With PBEsol, we obtain for hexagonal Fe6Ge2B (No. 189) a λtr (minority spin) of 0.46.